Computed values

Calculations on rhombohedral Sc3Ag3CrSe8 in R-3m with r2SCAN yield a unit cell volume (hexagonal axes) of 1017 Å³ and a number of atoms in the cell of 45.
Calculations on triclinic BaCoP2O7 in P-1 with r²SCAN+U yield a unit cell volume of 288.6 Å³ and a number of formula units Z of 2.
Calculations on ZrN in Pm-3m with r2SCAN yield a unit-cell volume (2 atoms) of 22.60 Å³.
Calculations on RuCo3Si8 in C2/m with r²SCAN+rVV10 yield a unit-cell volume (24 atoms) of 312.5 Å³.
With r2SCAN, we obtain for MnAlSi in Pnma a volume of the unit cell of 142.1 Å³ and a number of formula units Z of 4.
With PBEsol, we obtain for InAlSb2 in R3m a conventional cell volume (hexagonal axes) of 382.4 Å³ and a number of formula units Z of 3.
Calculations on Hf2MoN3 in Immm with PBEsol yield a unit cell volume of 131.1 Å³, a number of formula units Z of 2 and a volume per atom of 10.93 Å³.
With WC, we obtain for cubic Cu3Si (tricopper silicide) in Pm-3m a unit-cell volume of 46.39 Å³ and a number of atoms in the cell of 4.
Calculations on SnHf2SiO8 in Immm with TM yield a cell volume of 269.2 Å³, a number of formula units Z of 2 and a volume per atom of 11.22 Å³.
Calculations on orthorhombic YCo5Ga7 in Imm2 with r2SCAN yield a unit cell volume (Z = 2) of 362.7 Å³ and a volume per atom of 13.95 Å³.
Calculations on monoclinic Mo2SiSe2S4 in P21/m with r²SCAN+rVV10 yield a volume of the conventional unit cell (Z = 2) of 342.7 Å³.
Calculations on ZrTa2Nb3 in P4/mmm with r2SCAN yield a unit cell volume (Z = 1) of 112.9 Å³.